{"compound": "Co3La7", "space_group": "P63mc", "method": "DFT-PBE", "unit cell volume [Å³]": 552.9, "number of formula units Z": 2}
{"compound": "BiAgK2Cl6", "space_group": "Fm-3m", "method": "CHGNet 0.3.0+D3(BJ) (machine-learned potential)", "unit cell volume (Z = 4) [Å³]": 1204}
{"compound": "Ir2BaB2", "space_group": "Fddd", "method": "DFT (r2SCAN)", "volume of the unit cell [Å³]": 644.1, "number of formula units Z": 8, "volume per atom [Å³]": 16.10}
{"compound": "VTi4CN4", "space_group": "R3m", "method": "PW91", "unit cell volume (hexagonal axes) [Å³]": 286.2, "number of formula units Z": 3}